Simulation summary

* F-43m GaP(110) on I-42d ZnGeP2(110): HSE06 (remark: not checked against measurements) valence band lineup (film measured from the substrate) -0.10 eV, conduction band lineup (film measured from the substrate) 0.25 eV
* BiSbTeO6 (space group P-31c): HSE06 calculated bandgap energy 2.30 eV
* alumotantite (AlTaO4): an optimally tuned hybrid (PBE-based, with a spin-orbit correction) calculated smallest vertical gap minus fundamental gap at the optimally tuned hybrid level 0.03 eV
* VOF2 (space group Cc): r2SCAN+U energy above the ground-state hull 19 meV per atom, density ρ 3.52 g cm⁻³; vs lab value: VOF2 (phase not stated): density 3.396 g/cm³ (293 K, pycnometry)
* MgIr2C6 (space group Cmmm): MACE-MPA-0 (machine-learned potential) mean atomic volume 12.9 Å^3/atom
* TaRu(101) [P4/mmm] deposited on GaP(110) [F-43m]: r2SCAN+rVV10 (remark: this method failed a lab check: work of separation) work of separation 2.78 J m⁻²
* CoSnO3 (space group R3c), 300 K: r2SCAN+U cubic anharmonic force as a percentage of the harmonic force at classical thermal displacements 15, percent of heat-carrying phonon scattering due to four-phonon processes 5, percentage contribution of tunneling to thermal conductivity 2
* MoTe2 (space group P2_1/m): r2SCAN + spin-orbit coupling (remark: The undoped crystal's own electrons and holes change the coefficient by 10 μV/K or more up to 10²⁰ per cm³ at 300 K, up to 10²¹ at 600 K and up to 10²¹ at 900 K, and the second set's often at heavier doping and lower temperature too. Those values, of which some even have their sign reversed, hang on the overlap, and on giving electrons and holes the same relaxation time. r2SCAN can close a real gap. HSE06 gives these bands no gap) σ/τ (undoped, best-conducting axis, 300 K) 17 ×10¹⁸ per Ω m s, σ/τ (undoped, best-conducting axis, 600 K) 27 ×10¹⁸ per Ω m s, σ/τ (undoped, best-conducting axis, 900 K) 37 ×10¹⁸ per Ω m s, second-highest principal conductivity over scattering time at 300 K without doping 13 ×10¹⁸ per Ω m s, second-highest principal conductivity over scattering time at 600 K without doping 22 ×10¹⁸ per Ω m s, second-highest principal conductivity over scattering time at 900 K without doping 30 ×10¹⁸ per Ω m s